Simulation summary

[r²SCAN+rVV10] cubic double perovskite Cs2AgInBr6: cell volume = 1316 Å³, number of formula units Z = 4